Computed values

AuS2Y (No. 166), fluorine on the sulfur site, at the allowed chemical potentials that minimize its formation energy
functional: r²SCAN+rVV10 with HSE06 band edges
charge-state +1 formation energy (E_F at the VB maximum): 0.72 eV
charge-state -1 formation energy (E_F at the VB maximum): 4.25 eV

K3Ir9In3Sn8 (R-3m)
functional: r²SCAN+rVV10
Wulff shape elongation: 1
equilibrium crystal shape (ECS) flatness: 4.91
relative area of the most exposed facet family in the Wulff construction: 72 %
weighted surface energy of the Wulff shape: 0.40 J/m²
energy of formation for a particle 5 nanometres in size: -0.080 eV/atom

Zr3Nb (Cmcm)
functional: r2SCAN
distance between the nearest zirconium and niobium atoms: 2.96 Å
first-neighbor distance r(Zr–Zr): 3.05 Å

AsNa3 (No. 221)
functional: PBEsol
Hill-averaged Poisson ratio: 0.301

Ba2O6SrTe (No. 148), fluorine on the oxygen site
functional: r²SCAN with HSE06 band edges
zero-phonon line (ZPL) for hole capture at q = -1: 3.52 eV
d_FC (hole capture, initial charge state -1): 1.49 eV
average phonon energy ⟨ħω⟩ for hole trapping at a defect of charge -1: 53 meV
Huang–Rhys factor (lower bound) for hole capture in the -1 charge state: 28.4
PL band maximum ħω_max for radiative capture of a VBM hole in charge state -1: 2.02 eV

ordered Hf0.5Zr0.5O2 (No. 7), aluminum–tantalum defect pair (Al_Hf–Ta_Hf), chemically ordered alloy
functional: HSE06
remark: some electrons of Al_Hf–Ta_Hf(-5) may be the host's own; Al_Hf–Ta_Hf(-5) may not be converged; shallow levels aren't counted
most negative stable charge state: -5 e

ZrTa2WC4 (R3m)
functional: HSE03
electronic DOS in a window of about ±0.2 eV centered on the Fermi energy: 0.276 states/eV per atom

CuSbSr (No. 194)
functional: r²SCAN+rVV10
energy above hull (E_hull): 0.0 meV/atom
cohesive energy of the solid: 3.79 eV/atom
density: 5.88 g/cm³
formation enthalpy with spin-orbit coupling: -0.829 eV/atom

HfS2 on MoSeS
functional: r²SCAN+rVV10 with HSE06 band edges
conduction band offset (HfS2 relative to MoSeS): -0.505 eV

PuIr3B2 (P6/mmm)
functional: r2SCAN
Pu-6d N(E_F) per eV per Pu atom: 0.12
Pu-5f N(E_F) per eV per Pu atom: 0.99
Ir-5d N(E_F) per eV per Ir atom: 0.20
B-2p N(E_F) per eV per B atom: 0.058

MgNi3O7 (No. 148), temperature: 300
functional: r2SCAN
lattice thermal conductivity along the most conductive direction at 300 K (BTE, r2SCAN): 48.62 W m-1 K-1
isotope-pure κ_ph at T = 300 K, averaged over directions (BTE, r2SCAN): 35.52 W m-1 K-1
fractional four-phonon contribution to the inverse lifetime of heat-carrying phonons at 300 K from Boltzmann transport theory at the r2SCAN level: 2.9 %
r2SCAN BTE mean free path Λ_50 at 50% thermal conductivity accumulation at 300 K: 157.8 nm
κ_ph,a (300 K, r2SCAN BTE): 48.62 W m-1 K-1
κ_ph(300 K) parallel to b from the Peierls–Boltzmann equation at the r²SCAN level: 48.62 W m-1 K-1

ZnScCrO4 (Imma)
functional: r²SCAN+U
root-mean-square displacement of chromium atoms along a at 298 K: 0.057 Å
b-axis RMS displacement of Cr at 298 K: 0.059 Å
u_rms of Cr along c at 298 K: 0.056 Å
root-mean-square displacement of oxygen atoms along a at 298 K: 0.067 Å
b-axis RMS displacement of O at 298 K: 0.069 Å
u_rms of O along c at 298 K: 0.068 Å

2H-LiNbSe2 (P63/mmc)
functional: phonons at Γ and the response to a field (r²SCAN+rVV10)
low-frequency dielectric constant used as input to AMSET: 15.7
effective POP energy: 45 meV

NiV5 (No. 65)
functional: PBEsol
average volume per atom: 12.4 Å³ per atom

MgIn2GeN4 (Pmn21), neutral Ge vacancy
functional: r2SCAN
net magnetic moment of the vacancy supercell relative to the pristine supercell: 0.00 μ_B

Ba2C6F5Sr (No. 194)
functional: r2SCAN
net magnetic moment μ: 0.00 μ_B/atom

CGe3Sn8 (No. 156)
functional: GFN1-xTB (tight binding)
remark: doubtful: it relaxed to a cell whose proportions differ from the given one's by over 8%
elastic constant C44: 10.77 GPa
Hill-averaged Poisson ratio: 0.421
longitudinal wave velocity of the polycrystalline aggregate: 3.800 km/s
polycrystalline shear wave velocity: 1.407 km/s
elastic Debye temperature θ_D: 158.2 K

BaNiAgP (P4/nmm)
functional: r2SCAN
average volume per atom: 22.2 Å³ per atom

Rh2SiV (No. 139)
functional: r2SCAN
average QTAIM charge of Rh: -0.74 e
average QTAIM charge of V: 1.22 e
average QTAIM charge of Si: 0.26 e

K3O6OsSr2 (No. 12)
functional: HSE06
calculated electronic band gap: 2.95 eV

Y5AuTe4 (I4/m)
functional: r²SCAN+rVV10
bulk modulus B: 62 GPa

BiSc2Se (No. 166), titanium on the scandium site, 1 in every 14 substituted
functional: HSEsol
electronic DOS in a window of about ±0.4 eV centered on the Fermi energy: 0.343 states/eV per atom

AgCNH2S2 (No. 122)
functional: r2SCAN
static relative permittivity: 8.7

Au8Cr (No. 139)
functional: r²SCAN+rVV10
electronic DOS in a window of about ±0.2 eV centered on the Fermi energy: 0.300 states/eV per atom
spin polarisation in the vicinity of the Fermi level: -11.10 %
highest spin magnetic moment among all atomic sites: 3.974 μ_B

FeNi9Sn2 (No. 123), Mössbauer hyperfine parameters of 119Sn
functional: r2SCAN
chemical isomer shift of tin relative to SnO2 or CaSnO3: 1.38 mm/s
Mössbauer quadrupole splitting of tin: -0.12 mm/s
V_zz(Sn): 1.43 ×10²¹ V/m²
(V_xx − V_yy)/V_zz at the Sn site: 0.00

F6KLiRu (No. 149)
functional: HSE06
calculated minimum direct band gap: 2.53 eV

ZrVB4 (Immm)
functional: PBEsol+DMFT
largest screened d-shell local moment in the paramagnetic phase: 0.278 μ_B
max. d-shell μ_inst: 1.810 μ_B
quasiparticle mass renormalization: 1.240

OSb2Sr4 (No. 11)
functional: r²SCAN+rVV10
m_e*: 0.26 m0

La4PdSi3 (Pmm2)
functional: HSE06
calculated electronic band gap: 0.00 eV

FeIn3O10Ti2 (No. 4)
functional: r²SCAN+U
distance between the nearest titanium and oxygen atoms: 1.84 Å
distance between the nearest iron and oxygen atoms: 1.91 Å
distance between the nearest indium and oxygen atoms: 2.14 Å

SSeSnZn, bromine on the selenium site in a sheet, with 11.1% bromine
functional: PBEsol
vacuum work function: 4.21 eV

Ga6MgZn5 (No. 10)
functional: r2SCAN
average volume per atom: 16.2 Å³ per atom